{"compound": "Ge3Te2O12", "space_group": "R-3, No. 148", "method": "DFT-HSE06", "unit cell volume (hexagonal axes) [Å³]": 521.2, "number of formula units Z": 3}
{"compound": "GePb2C3", "space_group": "P3m1, No. 156", "method": "rev-vdW-DF2", "unit cell volume (Z = 1) [Å³]": 94.39}
{"compound": "VSnS2Se2", "space_group": "P3m1, No. 156", "method": "PBE+D3(BJ)", "unit cell volume (6 atoms) [Å³]": 126.3}
{"compound": "PbZnSe2", "space_group": "P63mc", "method": "r²SCAN+rVV10", "unit cell volume (Z = 2) [Å³]": 214.5, "volume per atom [Å³]": 26.81}
{"compound": "FeCo2Al3", "space_group": "P4/mmm", "method": "MACE-MPA-0 (machine-learned potential)", "unit cell volume (Z = 1) [Å³]": 69.37, "volume per atom [Å³]": 11.56}
{"compound": "Ba2O2Te", "space_group": "C2/m, No. 12", "method": "DFT-HSE06", "unit cell volume [Å³]": 261.8, "number of formula units Z": 2}
{"compound": "gallium tungsten chloride GaWCl8", "space_group": "Cmcm, No. 63", "method": "r²SCAN+U+rVV10", "unit cell volume [Å³]": 1053, "number of formula units Z": 4, "volume per atom [Å³]": 26.32}
{"compound": "4H-Ge", "method": "GFN1-xTB (tight binding)", "unit cell volume (8 atoms) [Å³]": 195.1}